Calculated properties

r²SCAN run on PtAg2O3 (space group C2/m) finished: magnetic moment = 0.00 μB per atom
r²SCAN run on Rh2NiW (space group Pmmn) finished: interband ε2 (3 eV) = 36, interband ε2 (5 eV) = 9.5
r²SCAN run on K2Co3Se4 (space group Fmmm) finished: hole mass (along b) = 4.4 m_e, hole mass (along a) = 4.8 m_e
PBEsol run on TiMo3 (space group Immm) finished: density of states within about 0.4 eV of the Fermi level = 0.775 states/eV per atom, highest zone-centre vibration of the computed cell = 299.3 cm⁻¹